First-principles data

amorphous Sb16S84 was studied in r²SCAN+rVV10 (remark: a learned potential made the glass; this method failed its lab check; its conductivities tend to be low), where its κAF at 100 K equals 0.133 W/(m K), its κAF at 150 K equals 0.143 W/(m K), its κAF at 200 K equals 0.147 W/(m K), its κAF at 250 K equals 0.149 W/(m K), its κAF at 400 K equals 0.152 W/(m K) and its κAF at 500 K equals 0.152 W/(m K).